First-principles data

r2SCAN meta-GGA predicts that Y4Ag3Zn [Pmm2, no. 25] has an energy above hull (E_hull) of 41 meV per atom, a cohesive energy per atom of 3.62 eV/atom, a density of states at the Fermi level of 0.91 per eV per atom, a bare electronic specific heat coefficient γ of 17.12 mJ/(mol K²) and a volumetric mass density of 6.34 g/cc.
r2SCAN meta-GGA predicts that Ca4Ni2Ga3 [C2/m, no. 12] has an energy above hull (E_hull) of 68 meV per atom, a cohesive energy per atom of 3.29 eV/atom, a density of states at the Fermi level of 0.46 per eV per atom, a bare electronic specific heat coefficient γ of 9.81 mJ/(mol K²) and a volumetric mass density of 3.99 g/cc.
a learned potential, quasi-harmonic to first order, at constant pressure, without any electrons' part, on a structure that the potential relaxed and DFT didn't gives Zn3Te2Se [Cc] a MLIP-predicted specific heat at constant pressure at room temperature of 144.0 J/(mol K).
r2SCAN meta-GGA predicts that LaNi4Ga8 [I4/mmm] has an energy above hull (E_hull) of 97 meV per atom, a cohesive energy per atom of 3.90 eV/atom, a density of states at the Fermi level of 0.36 per eV per atom, a bare electronic specific heat coefficient γ of 10.9 mJ/(mol K²) and a volumetric mass density of 8.09 g/cc.
r2SCAN meta-GGA predicts that MgAg2Zn [Fm-3m] has an isochoric heat capacity C_V at T = 50 K of 44.0 J/(mol K), an isochoric heat capacity C_V at T = 100 K of 73.2 J/(mol K), an isochoric heat capacity C_V at T = 200 K of 91.2 J/(mol K), an isochoric heat capacity C_V at T = 298 K of 95.6 J/(mol K), an isochoric heat capacity C_V at T = 600 K of 98.8 J/(mol K) and an isochoric heat capacity C_V at T = 1000 K of 99.2 J/(mol K).
r2SCAN meta-GGA gives Ni15Al4As [P4/mmm, no. 123] an energy above hull (E_hull) of 11 meV per atom, a cohesive energy per atom of 4.72 eV/atom, a density of states at the Fermi level of 0.51 per eV per atom, a bare electronic specific heat coefficient γ of 24.0 mJ/(mol K²) and a volumetric mass density of 8.03 g/cc.
r2SCAN+U predicts that Ba2Nd2Co4O11 [P2/m, no. 10] has an energy above hull (E_hull) of 17 meV per atom, a density of states at the Fermi level of 0.11 per eV per atom, a bare electronic specific heat coefficient γ of 4.8 mJ/(mol K²), a volumetric mass density of 6.81 g/cc and a net magnetic moment excluding 4f moments of 0.00 μB per formula unit.
r2SCAN meta-GGA predicts that LiLa2HO3 [Immm, no. 71] has an isochoric heat capacity C_V at T = 50 K of 24.5 J/(mol K), an isochoric heat capacity C_V at T = 100 K of 62.3 J/(mol K), an isochoric heat capacity C_V at T = 200 K of 108.5 J/(mol K), an isochoric heat capacity C_V at T = 298 K of 130.9 J/(mol K), an isochoric heat capacity C_V at T = 600 K of 158.2 J/(mol K) and an isochoric heat capacity C_V at T = 1000 K of 168.0 J/(mol K).
r2SCAN meta-GGA predicts that Mg3Zn2Ga9 [Immm] has an energy above hull (E_hull) of 64 meV per atom, a cohesive energy per atom of 2.44 eV/atom, a density of states at the Fermi level of 0.32 per eV per atom, a bare electronic specific heat coefficient γ of 10.4 mJ/(mol K²) and a volumetric mass density of 5.55 g/cc.
r2SCAN+rVV10 predicts that BiGaAl2S6 [C2/c, no. 15] has a S_vib at 50 K of 40 J/(mol K), a S_vib at 100 K of 101 J/(mol K), a S_vib at 200 K of 210 J/(mol K), a S_vib at 298 K of 292 J/(mol K), a S_vib at 600 K of 455 J/(mol K) and a S_vib at 1000 K of 579 J/(mol K).
r2SCAN meta-GGA predicts that CsHg [P-1, no. 2] has an energy above hull (E_hull) of 0.0 meV per atom, a cohesive energy per atom of 0.83 eV/atom, a density of states at the Fermi level of 0.73 per eV per atom, a bare electronic specific heat coefficient γ of 3.42 mJ/(mol K²), a volumetric mass density of 5.67 g/cc and a formation energy with SOC of -0.270 eV/atom. Experiment gives CsHg (P-1) a density of 5.91 g/cm³ (KHg type, triclinic).
r2SCAN meta-GGA gives Mn2Ru3Ga [Cmmm, no. 65] an energy above hull (E_hull) of 31 meV per atom, a cohesive energy per atom of 4.93 eV/atom, a density of states at the Fermi level of 0.70 per eV per atom, a bare electronic specific heat coefficient γ of 9.96 mJ/(mol K²) and a volumetric mass density of 9.99 g/cc.
r2SCAN meta-GGA predicts that BaCu5Ga2 [Immm] has an energy above hull (E_hull) of 178 meV per atom, a cohesive energy per atom of 3.44 eV/atom, a density of states at the Fermi level of 0.45 per eV per atom, a bare electronic specific heat coefficient γ of 8.40 mJ/(mol K²) and a volumetric mass density of 7.18 g/cc.
r2SCAN meta-GGA predicts that Y2ZrIn [P4/mmm, no. 123] has an energy above hull (E_hull) of 116 meV per atom, a cohesive energy per atom of 4.34 eV/atom, a density of states at the Fermi level of 0.66 per eV per atom, a bare electronic specific heat coefficient γ of 6.24 mJ/(mol K²) and a volumetric mass density of 5.94 g/cc.
r2SCAN meta-GGA gives Ce2Rh2Ga [P-1, no. 2] an energy above hull (E_hull) of 26 meV per atom, a cohesive energy per atom of 5.16 eV/atom, a density of states at the Fermi level of 1.05 per eV per atom, a bare electronic specific heat coefficient γ of 12.40 mJ/(mol K²) and a volumetric mass density of 9.02 g/cc.
r2SCAN, harmonic, at constant volume predicts that LaHfSbO6 [P312, no. 149] has a r²SCAN-calculated harmonic lattice heat capacity C_v at 298 K of 172.8 J/(mol K).